Calculated properties

Crystal  Symmetry  Functional  Result
Nb5WMo4  P4/mmm  r²SCAN  distance to the convex hull 9 meV/atom; crystal binding energy relative to isolated atoms 6.38 eV per atom; density of states at the Fermi level 0.57 per eV per atom; unrenormalized Sommerfeld coefficient γ0 13.4 mJ/(mol K²); calculated density 10.27 g/cc; formation enthalpy with spin-orbit coupling -0.107 eV per atom
BaLaB12  #123  r²SCAN  distance to the convex hull 0.0 meV/atom; crystal binding energy relative to isolated atoms 6.30 eV per atom; density of states at the Fermi level 0.08 per eV per atom; unrenormalized Sommerfeld coefficient γ0 2.7 mJ/(mol K²); calculated density 4.53 g/cc